DFT results

L12 Ag3Au
functional: DFT (PBEsol)
unit-cell volume (4 atoms): 67.13 Å³
volume per atom: 16.78 Å³

Yb8Si11 (Imm2, #44)
functional: r2SCAN+rVV10
unit-cell volume: 764.9 Å³
number of atoms in the cell: 38
volume per atom: 20.13 Å³

lithium superoxide (R-3m, #166)
functional: DFT (r2SCAN)
unit-cell volume (hexagonal axes): 80.91 Å³
number of formula units Z: 3
volume per atom: 8.990 Å³

In3AlSn4 (Cmmm, #65)
functional: DFT (PBEsol)
unit-cell volume (16 atoms): 401.2 Å³
volume per atom: 25.08 Å³

Na4GaI5 (C2/m)
functional: hybrid DFT (HSE06)
unit-cell volume: 694.5 Å³
number of formula units Z: 2

K2TaNbO6 (Pm, #6)
functional: DFT (r2SCAN)
unit-cell volume: 128.5 Å³
number of formula units Z: 1

Ag2CuInF6 (P21/c)
functional: DFT (r2SCAN)
unit-cell volume: 275.2 Å³
number of formula units Z: 2
volume per atom: 13.76 Å³

ZrTaN2 (P63/mmc, #194)
functional: DFT (PBE)
unit-cell volume (8 atoms): 90.80 Å³

C18H16Cl2N4O2S2 (P-1)
functional: HSE06+D3
unit-cell volume: 484.9 Å³
number of atoms in the cell: 44

Mg2Mn3O8 (P63mc, #186)
functional: hybrid DFT (HSE06)
unit-cell volume: 262.8 Å³
number of atoms in the cell: 26
volume per atom: 10.11 Å³

AlCrTe4 (P2/m, #10)
functional: r2SCAN+rVV10
unit-cell volume: 162.6 Å³
number of atoms in the cell: 6

InRu2Al3 (P4/mmm, #123)
functional: hybrid DFT (HSE06)
unit-cell volume: 90.20 Å³
number of atoms in the cell: 6
volume per atom: 15.03 Å³